Simulation summary

* yttrium oxyselenide [I4/mmm]: mBEEF volume of the unit cell (10 atoms) 177.8 Å³
* Hf₃GeO₈ [P4/mmm]: GGA-PBE unit cell volume (12 atoms) 128.6 Å³, volume per atom 10.72 Å³